Crystal & Space group & System & Functional & Remark & Result \\
\hline
Pb$_3$BiP$_3$O$_{12}$ & Cc & single point on the r2SCAN geometry & LC-ωPBE & - & calculated direct band gap 10.26 eV \\
4BS (Pb$_5$O$_8$S) & - & lead-site thallium, reduced coordinates (0.38, 0.06, 0.62), position 4e & r2SCAN with HSE06 band edges & - & emission linewidth at 300 K for electron capture by the 0 charge state 0.58 eV \\
YLa$_2$Si$_2$ & P4/mbm & - & r²SCAN & - & d(log moment)/d(log volume) 1.45; bulk modulus −V(∂P/∂V) 67.3 GPa \\
Sc$_2$Se$_2$O$_{10}$Te & P2$_1$/c & - & r2SCAN shifted to the HSE06 gap & - & RI (long-wavelength limit) 1.84; ε$_∞$ 3.40; index of refraction at 589 nm 1.88; static electronic birefringence 0.108; double refraction for 589 nm light 0.118; ν$_d$ 36 \\
MgCdSe2 & R3m & Cd on Se's site, site 3a at 0 0 0.88, in the growth that favours it most & r2SCAN+rVV10 with HSE06 band edges & - & E$_{form}$ (E$_F$ at midgap) 2.06 eV \\
Ga$_3$ZnY(100) slab & I4mm & 6.2 Å thick layer & r²SCAN & doubtful & DOS near E$_F$ (about ±0.2 eV) 0.530 states/eV per atom \\
PdRh3 & P4/mmm & - & GGA-PBEsol & - & DOS near E$_F$ (about ±0.2 eV) 1.419 states/eV per atom; avg. Fermi velocity v$_F$ 3.611 10⁵ m/s; Drude plasma energy ħω_p averaged over directions 7.314 eV; free-carrier plasma energy in the ab plane 7.610 eV; c-axis Drude plasma frequency 6.682 eV; direction-averaged ρλ 4.440 10⁻¹⁶ Ω m² \\
alpha-quartz GeO$_2$(10$\bar{1}$0) slab & - & Ge termination above O & r²SCAN & - & occupied surface-state level above the bulk VBM 1.83 eV; mean tensile surface stress (τ$_{11}$ + τ$_{22}$)/2 -0.1 N/m \\
CaZn2As2 & P-3m1 & (10-12) surface, ending in As over Zn, from the bulk band edges & r²SCAN & - & surface EA 3.59 eV \\
CoCa$_2$O$_4$ & P2$_1$/c & - & r2SCAN+U & - & m$_e$* 46.00 m_e \\
Ba2TiSnO6 & Fm-3m & Sn on Ti's site, in the growth that favours it most & r2SCAN with HSE06 band edges & - & defect formation energy of the 0 charge state for E$_F$ at the valence band edge 0.15 eV \\
Pb5C2Ge3 & R3m & - & r²SCAN & - & D$_{calc}$ 7.988 g/cc; ⟨d$_{NN}$⟩ 2.485 Å; lattice parameter a 4.174 Å; cell length c 52.83 Å; Pb-site bond distance averaged over the first neighbor shell 2.557 Å \\